Calculated properties

r²SCAN+rVV10 predicts that monoclinic Ce1 Cs3 Ho2 Te6 in C2/m has an electron density of states mass of 3.9 m_e, an effective density of conduction states at 300 K of 2e+20 per cm³, a distance to the next conduction band of its spin of 0.00 eV, a hole density of states mass of 18 m_e, an effective density of valence states at 300 K of 1.9e+21 per cm³ and a distance to the next valence band of its spin of 0.69 eV. r²SCAN+rVV10 predicts that triclinic C$_{22}$H$_{34}$Al$_{2}$N$_{2}$ in P$\bar{1}$ has an electron density of states mass of 8.8 m_e, an effective density of conduction states at 300 K of 6.5e+20 per cm³, a distance to the next conduction band of 0.15 eV, a hole mass of 17 m_e, a hole density of states mass of 12 m_e and an effective density of valence states at 300 K of 1e+21 per cm³. r²SCAN+rVV10 predicts that triclinic C$_{15}$H$_{12}$CdN$_{4}$O$_{4}$ in P$\bar{1}$ has an electron density of states mass of 11 m_e, an effective density of conduction states at 300 K of 9.5e+20 per cm³, a distance to the next conduction band of 0.00 eV, a hole mass of 22 m_e, a hole density of states mass of 11 m_e and an effective density of valence states at 300 K of 9.5e+20 per cm³. r2SCAN meta-GGA gives rhombohedral Cd1 F6 Sn1 in R$\bar{3}$ an electron density of states mass of 0.53 m_e, an effective density of conduction states at 300 K of 9.7e+18 per cm³, a hole mass of 4.4 m_e, a hole density of states mass of 18 m_e, an effective density of valence states at 300 K of 2e+21 per cm³ and a distance to the next valence band of 0.00 eV. r2SCAN meta-GGA gives rhombohedral Cl1 H4 K5 in R$\bar{3}$m an electron density of states mass of 1.8 m_e, an effective density of conduction states at 300 K of 5.9e+19 per cm³, a distance to the next conduction band of 0.40 eV, a hole mass of 10 m_e, a hole density of states mass of 17 m_e and an effective density of valence states at 300 K of 1.7e+21 per cm³. r2SCAN meta-GGA predicts that insoluble anhydrite (CaSO$_{4}$) has an electron density of states mass of 0.53 m_e, an effective density of conduction states at 300 K of 9.6e+18 per cm³, a distance to the next conduction band of 1.08 eV, a hole mass of 3.8 m_e, a hole density of states mass of 5.7 m_e and an effective density of valence states at 300 K of 3.4e+20 per cm³. r²SCAN+U gives Ni15Ti4O24 in P-3m1 an electron density of states mass of 6.1 m_e, an effective density of conduction states at 300 K of 3.8e+20 per cm³, a distance to the next conduction band of its spin of 0.05 eV, a distance to the conduction bottom of the other spin of 0.02 eV, a hole mass of 3.2 m_e and a hole density of states mass of 2.8 m_e. r2SCAN meta-GGA predicts that beta-YbBO$_{3}$ has an electron density of states mass of 34 m_e, an effective density of conduction states at 300 K of 5.1e+21 per cm³, a distance to the next conduction band of its spin of 0.00 eV, a hole mass of 2.7 m_e, a hole density of states mass of 4.5 m_e and an effective density of valence states at 300 K of 2.4e+20 per cm³. r²SCAN+rVV10 gives triclinic C$_{18}$H$_{26}$CuN$_{4}$O$_{4}$S$_{2}$ in P$\bar{1}$ an electron density of states mass of 12 m_e, an effective density of conduction states at 300 K of 1e+21 per cm³, a distance to the next conduction band of its spin of 0.99 eV, a distance to the conduction bottom of the other spin of 1.02 eV, a hole density of states mass of 9.5 m_e and an effective density of valence states at 300 K of 7.4e+20 per cm³. r2SCAN meta-GGA predicts that monoclinic Bi2 O5 Sr2 in P2$_{1}$/m has an electron density of states mass of 1.8 m_e, an effective density of conduction states at 300 K of 5.8e+19 per cm³, a distance to the next conduction band of 0.15 eV, a hole mass of 1.3 m_e, a hole density of states mass of 3.8 m_e and an effective density of valence states at 300 K of 1.8e+20 per cm³. r2SCAN meta-GGA gives CaTiSeO6 in P-31c an electron density of states mass of 1.5 m_e, an effective density of conduction states at 300 K of 4.8e+19 per cm³, a distance to the next conduction band of 0.00 eV, a hole mass of 6.0 m_e, a hole density of states mass of 10 m_e and an effective density of valence states at 300 K of 8.5e+20 per cm³. r²SCAN+rVV10 predicts that tetragonal As2 Ra1 Si1 in I$\bar{4}$2d has an electron density of states mass of 0.44 m_e, an effective density of conduction states at 300 K of 7.4e+18 per cm³, a distance to the next conduction band of 0.67 eV, a hole mass of 0.43 m_e, a hole density of states mass of 0.50 m_e and an effective density of valence states at 300 K of 8.8e+18 per cm³. r2SCAN meta-GGA gives trigonal Bi1 O6 Ta1 Ti1 in P$\bar{3}$1c an electron density of states mass of 2.4 m_e, an effective density of conduction states at 300 K of 9.6e+19 per cm³, a distance to the next conduction band of 0.15 eV, a hole mass of 0.57 m_e, a hole density of states mass of 0.56 m_e and an effective density of valence states at 300 K of 1.1e+19 per cm³. r2SCAN meta-GGA gives trigonal As2 O7 Tl4 in P$\bar{3}$m1 an electron density of states mass of 0.72 m_e, an effective density of conduction states at 300 K of 1.5e+19 per cm³, a distance to the next conduction band of 1.43 eV, a hole mass of 1.4 m_e, a hole density of states mass of 5.0 m_e and an effective density of valence states at 300 K of 2.8e+20 per cm³. r²SCAN+U gives tetragonal Ba2 O6 Sn1 V1 in I4/mmm an electron density of states mass of 5.4 m_e, an effective density of conduction states at 300 K of 3.1e+20 per cm³, a distance to the next conduction band of its spin of 0.11 eV, a hole mass of 7.0 m_e, a hole density of states mass of 6.2 m_e and an effective density of valence states at 300 K of 3.8e+20 per cm³. r²SCAN+U predicts that orthorhombic Br1 Mn1 O2 Sr1 in Cmcm has an electron density of states mass of 10 m_e, an effective density of conduction states at 300 K of 8.2e+20 per cm³, a distance to the next conduction band of its spin of 0.00 eV, a hole mass of 6.1 m_e, a hole density of states mass of 12 m_e and an effective density of valence states at 300 K of 1e+21 per cm³.